Computed values

Ba3Bi2 (R-3, no. 148); DFT-PBEsol; unit cell volume (hexagonal axes): 2007 Å³; number of formula units Z: 9; volume per atom: 44.61 Å³
Al6MoO12 (R-3, no. 148); DFT-r2SCAN; unit cell volume (hexagonal axes, Z = 3): 514.3 Å³
AlAuLi2 (F-43m, no. 216); DFT-r2SCAN; unit cell volume (Z = 4): 234.9 Å³
Al3Ru4Ti (Im-3m, no. 229); DFT-r2SCAN; unit cell volume: 216.5 Å³; number of atoms in the cell: 16